Simulation summary

monoclinic ZnCd2Te3 in Cc by bond-order (force field) → conventional cell volume 759.9 Å³, number of formula units Z 4
hcp Ta in P6_3/mmc by EAM (force field) (remark: doubtful: it relaxed to a cell whose proportions differ from the given one's by over 8%) → cell volume 35.50 Å³, number of atoms in the cell 2
tetragonal BeLiAs in P4/nmm by PBEsol+D3(BJ) → cell volume V (6 atoms) 80.45 Å³
triclinic Hf3La4O12 in P-1 by HSE → unit-cell volume 280.6 Å³, number of atoms in the cell 19
NpAsTe in P4/nmm by GGA-PBEsol → volume of the unit cell 143.0 Å³, number of atoms in the cell 6
AcVO4 in Pna21 by r²SCAN → unit cell volume 343.9 Å³, number of atoms in the cell 24
Y2Pt4In3 in P-3m1 by GGA-PBEsol (remark: doubtful: it relaxed to a cell whose proportions differ from the given one's by over 8%) → unit-cell volume 175.3 Å³, number of atoms in the cell 9
BaBi2In2O7 in R32 by r²SCAN → unit cell volume (hexagonal axes, 36 atoms) 757.0 Å³
hexagonal Ga3InN4 in P6_3mc by GGA-PBEsol → unit cell volume 196.9 Å³, number of atoms in the cell 16, volume per atom 12.31 Å³
monoclinic Pt3Rh7 in C2/m by r²SCAN → unit cell volume (Z = 2) 283.6 Å³
rhombohedral Co9Ba2O14 in R-3 by r²SCAN+U → unit cell volume (hexagonal axes) 816.0 Å³, number of formula units Z 3
rhombohedral NaBrF2 in R-3m by r²SCAN → volume of the unit cell (hexagonal axes, Z = 3) 214.6 Å³
hexagonal Ir3ThB2 in P6/mmm by GGA-PBEsol → volume of the unit cell (Z = 1) 82.08 Å³
Rb4CrS4 in P42/nmc by r²SCAN+rVV10 → volume of the unit cell (18 atoms) 567.7 Å³, volume per atom 31.54 Å³
tetragonal Al2SrSi4S12 in P4/mcc by r²SCAN+rVV10 → unit cell volume 951.1 Å³, number of atoms in the cell 38
monoclinic Ir3ZrGe4 in Pm by r²SCAN → unit cell volume (8 atoms) 134.5 Å³